First-principles data

LiCuAl (space group Pnma, no. 62) by DFT (LDA) -> volume of the conventional unit cell (Z = 4) 151.4 Å³
YZrF6 (space group Fm-3m) by hybrid DFT (HSE06) -> conventional cell volume 627.4 Å³, number of formula units Z 4, volume per atom 19.61 Å³
Cs3KTe2Cl8I4 (space group P-4m2, no. 115) by DFT (PBEsol) -> conventional cell volume (18 atoms) 636.1 Å³, volume per atom 35.34 Å³
BaMo3S3 (space group P63/m) by DFT (r2SCAN) -> unit-cell volume 290.1 Å³, number of formula units Z 2
Y2ZnIn (space group P4/mmm, no. 123) by DFT (PBEsol) -> unit-cell volume 94.01 Å³, number of formula units Z 1
MgCu2SiTe4 (space group I-42m, no. 121) by hybrid DFT (HSE06) -> unit cell volume 448.4 Å³, number of atoms in the cell 16
ScRhAu (space group P6_3/mmc, no. 194) by DFT (r2SCAN) -> volume of the conventional unit cell (Z = 2) 100.3 Å³, volume per atom 16.72 Å³
CsNaSe (space group P4_2/mmc, no. 131) by PET-OMat-S (machine-learned potential) -> unit cell volume (6 atoms) 250.3 Å³, volume per atom 41.72 Å³